DFT results

At the r²SCAN level, PaBi (R-3m) shows a mean atomic volume of 32 Å3/atom.
According to HSE06, Al2Ag2MgSr (No. 12) has a mean atomic volume of 23 Å3/atom.
At the r²SCAN level, Pb4SSe2Te (No. 12) shows a mean atomic volume of 30 Å3/atom.
At the PBEsol level, AlGaSc2N4 (No. 82) shows a mean atomic volume of 13 Å3/atom.
According to optB88-vdW, VNO (No. 109) has a mean atomic volume of 11 Å3/atom.
According to LDA, ZnGeIn4O8 (No. 160) has a mean atomic volume of 13 Å3/atom.
According to r²SCAN, InAu10Ba (No. 47) has a mean atomic volume of 21 Å3/atom.
At the HSE12 level, Mg2LiNTe (No. 123) shows a mean atomic volume of 16 Å3/atom.